Simulation summary

## CuCrO2 in R-3m
MS2, Reuss's bound, as under hydrostatic pressure results
B0: 156 GPa
measured: bulk modulus = 156 GPa (delafossite, powder, 298 K, 3rd-order Birch-Murnaghan fit, high-pressure XRD)